{"compound": "Ti4Nb4Sn3", "space_group": "I4/mmm", "method": "r2SCAN meta-GGA", "remark": "metallic, and in good metals electrons carry most of the heat", "bulk over shear modulus": 2.44, "longitudinal sound speed [km/s]": 5.36, "transverse sound speed [km/s]": 2.76, "mean sound speed [km/s]": 3.09, "Debye temperature [K]": 348, "minimum lattice thermal conductivity [W/(m K)]": 0.87}
{"compound": "orthorhombic La2Mg5Ag5", "space_group": "Pmmm", "method": "r2SCAN meta-GGA", "remark": "metallic, and in good metals electrons carry most of the heat", "bulk over shear modulus": 2.32, "longitudinal sound speed [km/s]": 4.01, "transverse sound speed [km/s]": 2.10, "mean sound speed [km/s]": 2.35, "Debye temperature [K]": 247, "minimum lattice thermal conductivity [W/(m K)]": 0.57}
{"compound": "CaNbO2N", "space_group": "Pmc21", "method": "r2SCAN meta-GGA", "bulk over shear modulus": 1.69, "longitudinal sound speed [km/s]": 7.34, "transverse sound speed [km/s]": 4.22, "mean sound speed [km/s]": 4.69, "Debye temperature [K]": 603, "minimum lattice thermal conductivity [W/(m K)]": 1.6}
{"compound": "tetragonal Fe2Ir3Zn", "space_group": "P4/mmm", "method": "r2SCAN meta-GGA", "remark": "metallic, and in good metals electrons carry most of the heat", "bulk over shear modulus": 2.33, "longitudinal sound speed [km/s]": 5.00, "transverse sound speed [km/s]": 2.61, "mean sound speed [km/s]": 2.92, "Debye temperature [K]": 365, "minimum lattice thermal conductivity [W/(m K)]": 1.0}
{"compound": "tetragonal Ba3Rh4Ge16", "space_group": "I4/mmm", "method": "r2SCAN meta-GGA", "remark": "metallic, and in good metals electrons carry most of the heat", "bulk over shear modulus": 3.43, "longitudinal sound speed [km/s]": 4.16, "transverse sound speed [km/s]": 1.91, "mean sound speed [km/s]": 2.15, "Debye temperature [K]": 233, "minimum lattice thermal conductivity [W/(m K)]": 0.59}
{"compound": "tetragonal Zr5Si2Sb", "space_group": "I4/mcm", "method": "r2SCAN meta-GGA", "remark": "metallic, and in good metals electrons carry most of the heat", "bulk over shear modulus": 1.70, "longitudinal sound speed [km/s]": 5.91, "transverse sound speed [km/s]": 3.40, "mean sound speed [km/s]": 3.77, "Debye temperature [K]": 412, "minimum lattice thermal conductivity [W/(m K)]": 0.95}
{"compound": "rhombohedral RhTi3Se6", "space_group": "R-3", "method": "r2SCAN meta-GGA", "remark": "metallic, and in good metals electrons carry most of the heat", "bulk over shear modulus": 1.51, "longitudinal sound speed [km/s]": 4.78, "transverse sound speed [km/s]": 2.83, "mean sound speed [km/s]": 3.14, "Debye temperature [K]": 345, "minimum lattice thermal conductivity [W/(m K)]": 0.79}
{"compound": "Y2SeS", "space_group": "R3m", "method": "r2SCAN meta-GGA", "remark": "metallic, and in good metals electrons carry most of the heat", "bulk over shear modulus": 1.64, "longitudinal sound speed [km/s]": 5.52, "transverse sound speed [km/s]": 3.20, "mean sound speed [km/s]": 3.55, "Debye temperature [K]": 373, "minimum lattice thermal conductivity [W/(m K)]": 0.83}
{"compound": "tetragonal LaRh2GaSi", "space_group": "P4/nmm", "method": "r2SCAN meta-GGA", "remark": "metallic, and in good metals electrons carry most of the heat", "bulk over shear modulus": 3.39, "longitudinal sound speed [km/s]": 4.90, "transverse sound speed [km/s]": 2.26, "mean sound speed [km/s]": 2.54, "Debye temperature [K]": 288, "minimum lattice thermal conductivity [W/(m K)]": 0.76}
{"compound": "cubic HfCoCuIn", "space_group": "F-43m", "method": "r2SCAN meta-GGA", "remark": "metallic, and in good metals electrons carry most of the heat", "bulk over shear modulus": 1.90, "longitudinal sound speed [km/s]": 4.63, "transverse sound speed [km/s]": 2.57, "mean sound speed [km/s]": 2.86, "Debye temperature [K]": 340, "minimum lattice thermal conductivity [W/(m K)]": 0.86}
{"compound": "monoclinic Ti2CoRhBi2", "space_group": "Pm", "method": "r2SCAN meta-GGA", "bulk over shear modulus": 2.61, "longitudinal sound speed [km/s]": 4.57, "transverse sound speed [km/s]": 2.30, "mean sound speed [km/s]": 2.58, "Debye temperature [K]": 288, "minimum lattice thermal conductivity [W/(m K)]": 0.72}
{"compound": "rhombohedral MgPt4Ga2Al", "space_group": "R-3m", "method": "r2SCAN meta-GGA", "remark": "metallic, and in good metals electrons carry most of the heat", "bulk over shear modulus": 3.25, "longitudinal sound speed [km/s]": 3.95, "transverse sound speed [km/s]": 1.84, "mean sound speed [km/s]": 2.08, "Debye temperature [K]": 250, "minimum lattice thermal conductivity [W/(m K)]": 0.70}